Computed values

According to Boltzmann equation in the hybrid HSE06, GeO (space group P212121) has a ratio of coherences' conductivity κC to total lattice thermal conductivity at room temperature (Boltzmann equation, HSE06) of 8.86 %, a κph anisotropy ratio (max/min, 300 K, HSE06-BTE) of 1.06, a lowest principal lattice thermal conductivity (LTC) at room temperature from an HSE06 phonon BTE calculation of 2.68 W/(m·K), a mean ratio of phonon linewidth to phonon frequency at room temperature from the Boltzmann equation with HSE06 force constants of 2.72 %, a HSE06-BTE ⟨κl⟩ at room temperature of 2.75 W/(m·K) and a directionally averaged HSE06 κL at room temperature with 20 nm grains of 1.56 W/(m·K). According to r²SCAN+rVV10, C6H11NO2 (space group P2_1/c) has an energy above the convex hull of 103 meV per atom, a cohesive energy per atom of 4.48 eV per atom and a volumetric mass density of 1.41 g/cc. At the r2SCAN level, Sc4InSeS2 (space group P2/m) shows a mean atomic volume of 20.0 A^3/atom. According to PBEsol+DMFT, MoMnPt4Al2 (space group P4mm) has a largest lasting magnetic moment of any d shell in the paramagnetic regime of 3.677 μ_B and a maximum short-time (τ = 0) d-shell moment of 3.809 μ_B. At the r2SCAN level, B on Si's site next to Mg on Si's site in 4H-SiC (space group P63mc) (remark: B_Si–Mg_Si can rearrange into a lower defect) shows a pair binding energy ((B_Si–Mg_Si)^× formed from B_Si′ + Mg_Si^•, isolated defects minus complex) of 0.67 eV, a pair binding energy ((B_Si–Mg_Si)′ formed from B_Si′ + Mg_Si^×, isolated defects minus complex) of 0.32 eV, a pair binding energy ((B_Si–Mg_Si)′′ formed from B_Si′ + Mg_Si′, isolated defects minus complex) of -0.03 eV and a pair binding energy ((B_Si–Mg_Si)′′′ formed from B_Si′ + Mg_Si′′, isolated defects minus complex) of -0.90 eV. According to r2SCAN, ThRh (space group Cmcm) has a mean atomic volume of 23.2 A^3/atom. According to rSCAN, CaPbCl4 (space group P4/mmm) has a ΔHf of -2.02 eV per atom. At the r2SCAN level, SrCaZn2 (space group Pmc2_1) shows an ε2^inter(0.5 eV) of 79, an ε2^inter(0.75 eV) of 41, an ε2^inter(1 eV) of 30, an ε2^inter(1.25 eV) of 19, an ε2^inter(1.5 eV) of 13 and an ε2^inter(2 eV) of 7.1. According to HSE06, the (001) surface plane of euclase (BeAlSiO4(OH)) (H-terminated, with O beneath, from the bulk band edges) has a surface electron affinity χ of 1.37 eV. According to GW (G0W0@HSE06), Ba2LaAsO6 (space group Fm-3m) has a calculated band gap Eg of 6.22 eV. At the r²SCAN + SOC level, Li2CuIBr2 (space group Cmc2_1) shows a VB spin splitting of 0.00 meV and a conduction-band spin splitting of 0.00 meV. According to r2SCAN, C36 TiCr2 (space group P63/mmc) has an ε2^inter(3 eV) of 22 and an ε2^inter(5 eV) of 9.0. At the r²SCAN+U level, BaLaBiCuO5 (space group P4mm) shows a largest sphere-integrated spin magnetic moment of 0.59 μ_B. At the r2SCAN level, Y3CuSi3 (space group C2/m) shows a Vzz(Cu) of 1.39 ×10²¹ V/m², a copper electric field gradient (EFG) asymmetry parameter of 0.12, an abs(CQ) for Cu of 7.41 MHz and a highest-frequency Cu NQR line of 3.71 MHz. According to r2SCAN, Ba2CaSn2 (space group C2/m) has a Vzz(Ca) of -1.14 ×10²¹ V/m², a calcium electric field gradient (EFG) asymmetry parameter of 0.37, an abs(CQ) for Ca of 1.13 MHz and a highest-frequency Ca NQR line of 0.238 MHz. According to r²SCAN + SOC, Ta5Mn6Al (space group Immm) has a μ₀M_spin of 0.12 T. At the LDA level, NbMnPt2 (space group I4/mmm) (remark: not the ground state) shows a net magnetization of 0.66 μ_B/atom. At the LDA level, V4C2InSn (space group P-6m2) (constrained to the V4C2SnGe lattice) shows a mean density of states in a window of roughly ±0.2 eV centred on EF of 0.669 states/eV per atom. At the r2SCAN level, Sr2CaAg3 (space group P-3m1) shows an avg. Im ε_inter for λ from 800 to 2500 nm of 4.3. At the r2SCAN level, the (211) surface plane of DyPt3Si2 (space group Imma) shows a work function Φ of 4.55 eV. According to r2SCAN, Ru2TaGe (space group I4/mmm) has a 4p-projected electron count per Ge site in the occupied bands of 2.8 and an EF-referenced center of mass of the occupied Ge 4p partial DOS of -5.35 eV. According to HSE06, lanthanum monosilicate (space group C2/c) has a high-frequency dielectric constant of 3.18, an index of refraction of 1.78, a birefringence of 0.044, a reflectance in the transparent region below the gap of 0.079 and a clamped-ion polarisability of 13.1 Å³ per formula unit. As measured, La2SiO5 (P21/c) has a refractive index of 1.855 (at 589 nm, middle principal value). According to r²SCAN+rVV10, C20H20Cl2MnN4O2 (space group P-1) has a Vzz(Mn) of -4.08 ×10²¹ V/m², a manganese electric field gradient (EFG) asymmetry parameter of 0.33, an abs(CQ) for Mn of 32.5 MHz, a highest-frequency Mn NQR line of 9.56 MHz, a Vzz(O) of -14.1 ×10²¹ V/m² and an oxygen electric field gradient (EFG) asymmetry parameter of 0.67. According to r2SCAN, BaZrGe2O7 (space group C2) has a wavenumber of the highest-lying longitudinal polar phonon of 872 cm⁻¹. According to r²SCAN+rVV10, AcSbS3 (space group Pna2_1) has a ΔHf of -1.42 eV per atom. According to PET-OMAD-S+D3(BJ) (machine-learned potential), BaPb2V6O18 (space group C2) (shear strain of +1.5% between the [001] and [010] directions) has an elastic strain energy of 0.219 meV per atom and a shear stress component of 0.325 GPa. At the r2SCAN level, ScRuPdAl (space group P4mm) shows a Vzz(Sc) of 1.03 ×10²¹ V/m², a scandium electric field gradient (EFG) asymmetry parameter of 0.00, an abs(CQ) for Sc of 5.50 MHz, a highest-frequency Sc NQR line of 1.18 MHz, a Vzz(Ru) of 2.68 ×10²¹ V/m² and a ruthenium electric field gradient (EFG) asymmetry parameter of 0.00. According to PBEsol, a Cd atom occupying a Ga lattice site (CdGa) in Y2Zn4GaAl3 (space group P-4m2) (substituted fraction x = 1/4) has a substitutional energy of 0.46 eV. According to HSE06, C7H11MnN2O4P (space group P2_1) has a calculated band gap Eg of 3.25 eV. At the r2SCAN level, RhPt2Zn8 (space group Immm) shows a 4d-projected electron count per Rh site in the occupied bands of 8.8, an EF-referenced center of mass of the occupied Rh 4d partial DOS of -2.52 eV, a 5d-projected electron count per Pt site in the occupied bands of 9.4, an EF-referenced center of mass of the occupied Pt 5d partial DOS of -3.67 eV, a 3d-projected electron count per Zn site in the occupied bands of 10 and an EF-referenced center of mass of the occupied Zn 3d partial DOS of -7.58 eV. At the HSE06 level, SrCaSnN (space group Cmcm) shows a calculated band gap Eg of 0.00 eV. According to r²SCAN+rVV10, Ag(111) [Fm-3m]/BaZnO2(0001) [P3_121] has a shortest nearest-neighbor distance across the interface of 2.25 angstrom and an interface dipole barrier of 0.864 eV.